Simulation summary

crystal  space group  case  theory  result
Ca-Cu-Au-Al compound CaCuAu3Al8  C2/m  -  PBEsol  DOS near EF (about ±0.4 eV) 0.257 states/eV per atom
Li-Tl compound Li2Tl  Cmcm  silver at the thallium position (Ag_Tl), sublattice concentration 1/12  HSE06  DOS near EF (about ±0.4 eV) 0.258 states/eV per atom
Sc-Sn-Bi compound Sc5SnBi4  I4/m  -  PBEsol  DOS near EF (about ±0.4 eV) 0.351 states/eV per atom
barium zinc nitride (Ba4Zn4N)  I4/mmm  strontium at the barium position (Sr_Ba), sublattice concentration 1/16  r²SCAN+SOC  DOS near EF (about ±0.4 eV) 0.684 states/eV per atom
Ta-Ir-Co-Al compound TaIrCoAl  P4mm  neutral aluminum-on-tantalum antisite (Al_Ta), cell size N_atoms = 32  TASK  DOS near EF (about ±0.4 eV) 0.559 states/eV per atom
V-Ru-Ir-Rh compound V2RuIrRh8  C2/m  shear strain of +1.2% between the [100] and [010] directions  HSE06  DOS near EF (about ±0.4 eV) 0.613 states/eV per atom
Sc-Ru-Co-Rh compound Sc8Ru6CoRh  Cmmm  [010] axis strained by +4.5%, remaining dimensions unchanged  PBEsol  DOS near EF (about ±0.4 eV) 0.847 states/eV per atom; strain-induced change in total energy 23.70 meV atom⁻¹; axial stress under uniaxial loading (tensile positive) 10.15 GPa
Pt2CoPdNi4Si4  Amm2  (001) biaxial strain, ε = +0.5%  r2SCAN  DOS near EF (about ±0.4 eV) 0.345 states/eV per atom; strain-induced change in total energy 0.589 meV atom⁻¹; average in-plane stress (tensile positive) 1.513 GPa
Ta2TiSi2C5  P3m1  boron at the carbon position (B_C) (next to 4 Si), sublattice concentration 1/15  r2SCAN  DOS near EF (about ±0.4 eV) 0.248 states/eV per atom
Hf-Ti-Nb-Pd compound HfTiNbPd  Cmm2  -  r2SCAN  DOS near EF (about ±0.4 eV) 0.924 states/eV per atom
Bi2O2Te  I4/mmm  hydrogen at the oxygen position (H_O), with 10% hydrogen  HISS  DOS near EF (about ±0.4 eV) 0.178 states/eV per atom
ZrNb2Si2C5  P3m1  ordering with P3m1 symmetry, 10% of pairs unlike  BEEF-vdW  DOS near EF (about ±0.4 eV) 0.319 states/eV per atom
D022 Pd3In  -  lutetium at the palladium position (Lu_Pd) (site 1 of 2), with 16.7% lutetium  MS-PBEl  DOS near EF (about ±0.4 eV) 0.390 states/eV per atom
tin cobalt germanide (SnCo3Ge2)  P6/mmm  indium at the tin position (In_Sn), sublattice concentration 1/6  PBEsol  DOS near EF (about ±0.4 eV) 0.632 states/eV per atom
W-Rh compound WRh3  P63/mmc  nickel at the rhodium position (Ni_Rh), sublattice concentration 1/18  r2SCAN  DOS near EF (about ±0.4 eV) 0.681 states/eV per atom
SrAu4Zn6  P-6m2  -  HSE06  DOS near EF (about ±0.4 eV) 0.327 states/eV per atom